DFT results

Calculations on LaMg4Ir2 (space group P42/mnm) with r2SCAN meta-GGA yield an unscreened free-carrier plasma energy ħω_p of 3.72 eV, a lowest bare plasma energy over all polarisations of 3.40 eV, a lowest-energy plasmon of 10.96 eV, a plasmonic quality factor −ε_1/ε_2 at 633 nm of 0.26, a solar-weighted absorptance of an optically thick sample of 38 % and a visible light transmittance of a 10 nm film of 24 %. With r²SCAN+rVV10, we obtain for AgSnTeSe4 (space group Imma) an unscreened free-carrier plasma energy ħω_p of 2.41 eV, a lowest bare plasma energy over all polarisations of 1.74 eV, a lowest-energy plasmon of 16.37 eV, a solar-weighted absorptance of an optically thick sample of 58 %, a visible light transmittance of a 10 nm film of 26 % and a width of the energy range where the principal components of Re ε differ in sign of 0.00 eV. With r²SCAN+rVV10, we obtain for AuGeBi (space group C2) an unscreened free-carrier plasma energy ħω_p of 2.36 eV, a lowest bare plasma energy over all polarisations of 0.97 eV, a lowest-energy plasmon of 13.10 eV, a plasmonic quality factor −ε_1/ε_2 at 633 nm of 0.06, a solar-weighted absorptance of an optically thick sample of 39 % and a visible light transmittance of a 10 nm film of 13 %. Calculations on CrPd3H (chromium palladium hydride) (space group Pm-3m) with r2SCAN meta-GGA yield an unscreened free-carrier plasma energy ħω_p of 4.25 eV, a lowest-energy plasmon of 20.41 eV, a plasmonic quality factor −ε_1/ε_2 at 633 nm of 0.34, a solar-weighted absorptance of an optically thick sample of 38 %, a visible light transmittance of a 10 nm film of 38 % and an average interband dielectric loss factor ε″ over the 800–2500 nm band of 38. With r2SCAN meta-GGA, we obtain for Pd8Au2Al intermetallic (space group C2/m) an unscreened free-carrier plasma energy ħω_p of 4.27 eV, a lowest bare plasma energy over all polarisations of 3.73 eV, a plasmonic quality factor −ε_1/ε_2 at 633 nm of 0.56, a solar-weighted absorptance of an optically thick sample of 32 %, a visible light transmittance of a 10 nm film of 25 % and a width of the energy range where the principal components of Re ε differ in sign of 0.00 eV. Calculations on Pd3Au2Zn4 intermetallic (space group C2/m) with r2SCAN meta-GGA yield an unscreened free-carrier plasma energy ħω_p of 7.13 eV, a lowest bare plasma energy over all polarisations of 6.44 eV, a plasmonic quality factor −ε_1/ε_2 at 633 nm of 1.5, a solar-weighted absorptance of an optically thick sample of 27 %, a visible light transmittance of a 10 nm film of 44 % and a width of the energy range where the principal components of Re ε differ in sign of 0.00 eV. With r2SCAN meta-GGA, we obtain for Sc6AsSe2S3 (space group C2/m) an unscreened free-carrier plasma energy ħω_p of 3.70 eV, a lowest bare plasma energy over all polarisations of 3.00 eV, a lowest-energy plasmon of 18.91 eV, a plasmonic quality factor −ε_1/ε_2 at 633 nm of 0.60, a solar-weighted absorptance of an optically thick sample of 46 % and a visible light transmittance of a 10 nm film of 71 %. With r²SCAN+rVV10, we obtain for Rb5PdAuO2 (rubidium palladium gold oxide) (space group P4/mmm) an unscreened free-carrier plasma energy ħω_p of 0.61 eV, a lowest bare plasma energy over all polarisations of 0.34 eV, a solar-weighted absorptance of an optically thick sample of 84 %, a visible light transmittance of a 10 nm film of 84 %, a width of the energy range where the principal components of Re ε differ in sign of 0.00 eV and an average interband dielectric loss factor ε″ over the 800–2500 nm band of 1.1.